Task: estimate the r2SCAN+rVV10 shifted to the HSE06 gap result for RbKNaAs (P-3m1).
Answer: refractive index at long wavelengths 2.56, electronic permittivity 6.54, refractive index at 589 nm 3.25, birefringence at long wavelengths 0.057, birefringence at 589 nm 0.172 and onset of direct absorption at 1 per μm 0.97 eV

Q: What does r2SCAN+rVV10 shifted to the HSE06 gap give for AlNb4Te4Se4 (F-43m)?
A: The refractive index at long wavelengths is 3.56, the electronic permittivity is 12.7, the refractive index at 589 nm is 3.14, the onset of direct absorption at 1 per μm is 1.09 eV, the theoretical onset above band gap is 0.19 eV and the onset of direct absorption at 10 per μm is 1.18 eV.

Task: estimate the r2SCAN+rVV10 shifted to the HSE06 gap result for SrCaZnSb2 (Cmc2_1).
Answer: refractive index at long wavelengths 3.28, electronic permittivity 10.7, refractive index at 589 nm 4.05, birefringence at long wavelengths 0.076, birefringence at 589 nm 0.407 and onset of direct absorption at 1 per μm 0.95 eV

Q: What does r2SCAN shifted to the HSE06 gap+SOC give for Li4CuAt5 (R3m)?
A: The refractive index at long wavelengths is 2.03, the electronic permittivity is 4.12, the refractive index at 589 nm is 2.24, the birefringence at long wavelengths is 0.045, the birefringence at 589 nm is 0.213 and the onset of direct absorption at 1 per μm is 2.08 eV.

Task: estimate the r2SCAN shifted to the HSE06 gap+SOC result for BiHfTaO6 (P-31c).
Answer: refractive index at long wavelengths 2.25, electronic permittivity 5.07, refractive index at 589 nm 2.34, birefringence at long wavelengths 0.048, birefringence at 589 nm 0.039 and Abbe number 18

Q: What does r2SCAN shifted to the HSE06 gap give for Sr2LuSbO6 (C2/m)?
A: The refractive index at long wavelengths is 1.89, the electronic permittivity is 3.57, the refractive index at 589 nm is 1.92, the birefringence at long wavelengths is 0.017, the birefringence at 589 nm is 0.017 and the Abbe number is 48.

Task: estimate the r2SCAN shifted to the HSE06 gap result for CaGeF6 (P312).
Answer: refractive index at long wavelengths 1.41, electronic permittivity 1.99, refractive index at 589 nm 1.42, birefringence at long wavelengths 0.007, birefringence at 589 nm 0.007 and Abbe number 110

Q: What does r2SCAN+rVV10 shifted to the HSE06 gap give for LaAgSe2 (P2_1/c)?
A: The refractive index at long wavelengths is 2.88, the electronic permittivity is 8.28, the refractive index at 589 nm is 3.26, the birefringence at long wavelengths is 0.112, the birefringence at 589 nm is 0.179 and the onset of direct absorption at 1 per μm is 1.83 eV.

Task: estimate the r2SCAN shifted to the HSE06 gap result for KNa(O2)3 (P-1).
Answer: refractive index at long wavelengths 2.19, electronic permittivity 4.80, birefringence at long wavelengths 0.326, birefringence at 589 nm 2.480, onset of direct absorption at 1 per μm 1.42 eV and theoretical onset above band gap 0.04 eV

Q: What does r2SCAN+rVV10 shifted to the HSE06 gap give for Ca6Bi3P (P2_1/c)?
A: The refractive index at long wavelengths is 3.10, the electronic permittivity is 9.59, the refractive index at 589 nm is 4.00, the birefringence at long wavelengths is 0.082, the birefringence at 589 nm is 0.307 and the onset of direct absorption at 1 per μm is 1.30 eV.

Q: What does r2SCAN shifted to the HSE06 gap give for Na3PaNb2N6 (C2/m)?
A: The refractive index at long wavelengths is 2.79, the electronic permittivity is 7.80, the refractive index at 589 nm is 3.14, the birefringence at long wavelengths is 0.722, the birefringence at 589 nm is 0.983 and the onset of direct absorption at 1 per μm is 2.64 eV.

Task: estimate the r2SCAN+rVV10 shifted to the HSE06 gap result for InGeSe3 (P-31m).
Answer: refractive index at long wavelengths 2.91, electronic permittivity 8.45, refractive index at 589 nm 3.39, birefringence at long wavelengths 0.300, birefringence at 589 nm 0.457 and onset of direct absorption at 1 per μm 2.08 eV

Task: estimate the r2SCAN+rVV10 shifted to the HSE06 gap result for ordered SnSe0.5S0.5 (Pmc2_1).
Answer: refractive index at long wavelengths 3.68, electronic permittivity 13.6, refractive index at 589 nm 5.13, birefringence at long wavelengths 0.183, birefringence at 589 nm 1.301 and onset of direct absorption at 1 per μm 1.46 eV

Task: estimate the r2SCAN shifted to the HSE06 gap result for Nb9VO25 (I-4).
Answer: refractive index at long wavelengths 2.22, electronic permittivity 4.92, refractive index at 589 nm 2.31, birefringence at long wavelengths 0.052, birefringence at 589 nm 0.057 and Abbe number 19

Q: What does r2SCAN+U shifted to the HSE06 gap give for β-sodium manganese dioxide?
A: The refractive index at long wavelengths is 1.97, the electronic permittivity is 3.88, the refractive index at 589 nm is 2.02, the birefringence at long wavelengths is 0.320, the birefringence at 589 nm is 0.354 and the Abbe number is 24.

Q: What does r2SCAN shifted to the HSE06 gap give for LaCuSnS3 (P2_1/m)?
A: The refractive index at long wavelengths is 2.79, the electronic permittivity is 7.79, the refractive index at 589 nm is 3.11, the birefringence at long wavelengths is 0.066, the birefringence at 589 nm is 0.117 and the onset of direct absorption at 1 per μm is 2.05 eV.